Cs2RuCl2F4 in Fmmm by DFT (r2SCAN) -> magnetic moment 0.00 μB per atom
V<sub>10</sub>Si<sub>6</sub>B in P-31m by DFT (r2SCAN) -> volume 12.4 Å³ per atom
AuCsS<sub>3</sub> in C2/c by r²SCAN with spin–orbit coupling -> valence spin splitting 0.00 meV, valence spin splitting coefficient α 0.00 eV Å, conduction spin splitting 0.00 meV, conduction spin splitting coefficient α 0.00 eV Å
CsGeI<sub>2</sub>Br in Cm by r²SCAN with spin–orbit coupling -> r2SCAN gap with the coupling 0.77 eV
defect stannite Ga<sub>2</sub>ZnSe<sub>4</sub> by DFT (r2SCAN) -> field gradient Vzz (Zn) -0.92 ×10²¹ V/m², field gradient's asymmetry (Zn) 0.00, quadrupole coupling size (Zn) 2.73 MHz, highest NQR line (Zn) 0.818 MHz, field gradient Vzz (Ga) 0.147 ×10²¹ V/m², field gradient's asymmetry (Ga) 0.00
Ni3PtN in Pm-3m by DFT (PBEsol) -> lowest optical phonon at the zone centre (negative if imaginary) 114.8 cm⁻¹
MnNaSe<sub>2</sub> in I-4m2 by hybrid DFT (HSE06) -> lowest optical phonon at the zone centre (negative if imaginary) 52.02 cm⁻¹
TeS<sub>7</sub>Cl<sub>2</sub> in Pnma by r²SCAN+rVV10 -> electron density of states mass 3.7 m_e, effective density of conduction states at 300 K 1.8e+20 per cm³, distance to the next conduction band 0.00 eV, hole mass 2.4 m_e, hole density of states mass 3.3 m_e, effective density of valence states at 300 K 1.5e+20 per cm³
AlPd<sub>2</sub>Zr<sub>2</sub>Sb in I-42d by DFT (r2SCAN) -> bulk over shear modulus 2.14, longitudinal sound speed 5.34 km/s, transverse sound speed 2.87 km/s, mean sound speed 3.20 km/s, Debye temperature 347 K, minimum lattice thermal conductivity 0.82 W/(m K)
Tl3UNp2Te6 in C2/m by r²SCAN+rVV10 -> electron density of states mass 1.3 m_e, effective density of conduction states at 300 K 3.7e+19 per cm³, distance to the next conduction band of its spin 0.09 eV, distance to the conduction bottom of the other spin 0.55 eV, hole mass 1.0 m_e, hole density of states mass 0.72 m_e
MgZnC3 in P2/m, 1 + 1 superlattice by DFT (r2SCAN) -> volume 12.2 Å³ per atom
La4IrGe2 in C2/m by DFT (r2SCAN) -> net spin moment (with spin-orbit coupling) 0.30 μB per formula unit
Ni<sub>3</sub>Zn<sub>2</sub>O<sub>8</sub> in C2/m by r²SCAN+U shifted to the HSE06 gap -> refractive index at 589 nm (at 4° from a) 2.96, refractive index at 589 nm (along b) 3.15, refractive index at 589 nm (nearly perpendicular to the ab plane) 3.28
CrSrTeO<sub>6</sub> in P-31c by DFT (r2SCAN) -> rms displacement at 298 K (Sr, c) 0.077 Å, rms displacement at 298 K (Sr, perpendicular to c) 0.097 Å, rms displacement at 298 K (Cr, c) 0.085 Å, rms displacement at 298 K (Cr, perpendicular to c) 0.069 Å, rms displacement at 298 K (Te, c) 0.079 Å, rms displacement at 298 K (Te, perpendicular to c) 0.065 Å
Pd<sub>2</sub>Sc<sub>2</sub>Ge in C2/c by DFT (r2SCAN) -> elastic constant (C11) 183 GPa, elastic constant (C12) 104 GPa, elastic constant (C13) 91.0 GPa, elastic constant (C22) 150 GPa, elastic constant (C23) 92.3 GPa, elastic constant (C33) 194 GPa
Zn<sub>3</sub>Pr in Pnma by DFT (r2SCAN) -> permittivity at 633 nm (ε1) -0.57, permittivity at 633 nm (ε2) 23